DFT results

Pnma TiSi(001) on I4/mmm Bi2O2Se(112) by r2SCAN+rVV10 (remark: this method failed a lab check: work of separation) -> work of separation W$_{sep}$ 1.60 J/m^2
CoAl (110)/CaO (100) by r2SCAN+rVV10 (remark: this method failed a lab check: work of separation) -> work of separation W$_{sep}$ 0.788 J/m^2
Pm-3m HfRu(110) on I4/mmm TiAl3(101) by r2SCAN+rVV10 -> work of separation W$_{sep}$ 3.90 J/m^2, minimum interfacial distance 2.43 Å, contact potential difference -0.0184 eV
I-42d CaGeN2(100) on Fddd Sc2S3(001) by r2SCAN+rVV10 -> work of separation W$_{sep}$ 1.63 J/m^2, minimum interfacial distance 1.99 Å, interface dipole potential -0.111 eV
Fm-3m LaS(100) on I-42d CdSnP2(100) by r2SCAN+rVV10 (remark: this method failed a lab check: work of separation) -> work of separation W$_{sep}$ 1.24 J/m^2
AgAlS$_2$ (101)/Ba$_2$ZnN$_2$ (001) by r2SCAN+rVV10 -> work of separation W$_{sep}$ 1.12 J/m^2, minimum interfacial distance 1.79 Å, interface dipole potential 2.93 eV
AlInP$_2$ (100) [zincblende (110)]/GaP (110) by r2SCAN+rVV10 -> work of separation W$_{sep}$ 2.18 J/m^2, minimum interfacial distance 2.34 Å, interface dipole potential -0.00941 eV
ZnP$_2$ (001)/NaHoS$_2$ (10-14) by r2SCAN+rVV10 -> work of separation W$_{sep}$ 0.51 J/m^2, minimum interfacial distance 2.42 Å, interface dipole potential 0.72 eV
ScSb (100)/Ni$_3$Se$_2$ (10-11), lattice match 2 by r2SCAN+rVV10 -> work of separation W$_{sep}$ 0.847 J/m^2, minimum interfacial distance 2.53 Å, contact potential difference -0.350 eV
Pd$_4$S (100)/BaSrTi$_2$O$_6$ (100) [perovskite (110)] by r2SCAN+rVV10 (remark: this method failed a lab check: work of separation) -> work of separation W$_{sep}$ 1.10 J/m^2
Sn (100) on top of ZnO (10−10) by r2SCAN+rVV10 (remark: this method failed a lab check: a work of adhesion's change between two substrates) -> work of separation W$_{sep}$ 0.92 J/m^2, adhesion energy W$_{ad}$ (capped at twice the metal's surface energy) 0.92 J/m^2
VRh$_3$ (110)/YScO$_3$ (100) by r2SCAN+rVV10 (remark: this method failed a lab check: work of separation) -> work of separation W$_{sep}$ 2.50 J/m^2
As (0001)/Cu (111) by r2SCAN+rVV10 -> work of separation W$_{sep}$ 1.39 J/m^2, minimum interfacial distance 2.34 Å, contact potential difference -0.448 eV
α-W (110)/Ba$_2$MgWO$_6$ (110) by r2SCAN+rVV10 (remark: this method failed a lab check: work of separation) -> work of separation W$_{sep}$ 1.82 J/m^2
Ir (001) on top of NiGe (011) by r2SCAN+rVV10 (remark: this method failed its lab check) -> work of separation W$_{sep}$ 3.84 J/m^2, adhesion energy W$_{ad}$ (capped at twice the metal's surface energy) 3.84 J/m^2, equilibrium contact angle 85 degrees
Si$_2$N$_2$O (110)/SiC (110) (F-43m) by r2SCAN+rVV10 -> work of separation W$_{sep}$ 2.14 J/m^2, minimum interfacial distance 1.50 Å, interface dipole potential 0.00445 eV
W (110) on top of GaN (10−10) by r2SCAN+rVV10 (remark: this method failed its lab check) -> work of separation W$_{sep}$ 2.93 J/m^2, adhesion energy W$_{ad}$ (capped at twice the metal's surface energy) 2.93 J/m^2, equilibrium contact angle 104 degrees
cubic GaN (110)/YPtSb (110) by r2SCAN+rVV10 -> work of separation W$_{sep}$ 1.73 J/m^2, minimum interfacial distance 2.26 Å, interface dipole potential 0.45 eV
OsP$_2$ (010)/MoSe$_2$ (0001) by r2SCAN+rVV10 -> work of separation W$_{sep}$ 0.418 J/m^2, minimum interfacial distance 3.22 Å, interface dipole potential 0.124 eV
bilayer of BiS$_2$ by r2SCAN+rVV10 -> ideal work of separation 0.373 J/m^2, k$_s$ 19.8 GPa/nm, spacing between the closest atomic planes of the two layers 1.80 Å
I4/mmm MoSi2(101) on I41/amd YPO4(100) by r2SCAN+rVV10 (remark: this method failed a lab check: work of separation) -> work of separation W$_{sep}$ 0.804 J/m^2
Ge$_4$As$_2$Te$_7$ (0001)/NiCl$_2$ (0001) by r2SCAN+rVV10 -> work of separation W$_{sep}$ 0.25 J/m^2, minimum interfacial distance 3.75 Å, interface dipole potential -0.91 eV
Pm-3n Cr3Si(100) on P63/mmc Ru(0001) by r2SCAN+rVV10 -> work of separation W$_{sep}$ 5.35 J/m^2, minimum interfacial distance 2.41 Å, contact potential difference -0.655 eV
Fd-3m YPt2(111) on P63/mmc Ti3SiC2(0001) by r2SCAN+rVV10 -> work of separation W$_{sep}$ 4.90 J/m^2, minimum interfacial distance 2.66 Å, contact potential difference 0.13 eV